DFT results

| compound | symmetry | system | theory | remark | result |
|---|---|---|---|---|---|
| SnP2Se3S3 | R3 | electrons | r2SCAN + SOC | The undoped crystal's own electrons and holes change the coefficient by 10 μV/K or more up to 10¹⁸ per cm³ at 900 K, and the second set's often at heavier doping and lower temperature too. Those values hang on the gap, and on giving electrons and holes the same relaxation time. r2SCAN usually makes a gap too narrow. HSE06 gives these bands a gap of 1.51 eV | Seebeck coefficient at 900 K (doping 1e+18 per cm³) -531 μV/K; Seebeck coefficient at 900 K (doping 1e+19 per cm³) -459 μV/K; Seebeck coefficient at 900 K (doping 1e+20 per cm³) -277 μV/K; Seebeck coefficient at 900 K (doping 1e+21 per cm³) -118 μV/K |
| Ni3Zn7 | C2/m | - | DFT-r2SCAN | - | nearest neighbours (Ni–Zn) 2.51 Å; nearest neighbours (Zn–Zn) 2.56 Å |
| CuLiBaSi | R3m, no. 160 | - | HISS+SOC | - | calculated band gap 0.00 eV |
| AlTaO4 (aluminium tantalate) | P3121, no. 152 | - | DFT-r2SCAN | - | net magnetic moment 0.00 μB/atom |